Simulation summary

ReWSe$_3$Te [P3m1, trigonal] was studied in LDA, where its volume of the conventional unit cell (Z = 1) equals 122.0 Å³.

BaCuScS3 [Cmcm] was studied in r2SCAN, where its cell volume equals 513.4 Å³ and its number of atoms in the cell equals 24.

TlLu(CO3)2 [C2/c] was studied in PBE0, where its unit cell volume (Z = 4) equals 533.6 Å³.

Within Stillinger-Weber (force field), Cd$_4$HgTe$_5$ [I$\bar{4}$, tetragonal] is found to have a unit cell volume of 678.5 Å³, a number of formula units Z of 2 and a volume per atom of 33.92 Å³.